DFT results

| Compound | Space group | Theory | Result |
|---|---|---|---|
| rhombohedral Mg4Ni5Sb4 | R3m | DFT (r2SCAN) | shear modulus of elasticity 50.3 GPa; modulus of elasticity 129 GPa; ν 0.28; theoretical density 6.57 g/cm³; B 99.7 GPa; universal anisotropic index 0.24 |
| triclinic CaAg2F6 | P-1 | r2SCAN+rVV10 | elastic constant C44 24.9 GPa; elastic constant C55 36.1 GPa; elastic constant C66 26.4 GPa; elastic constant C14 -7.8 GPa; elastic constant C15 0.5 GPa; elastic constant C16 4.0 GPa |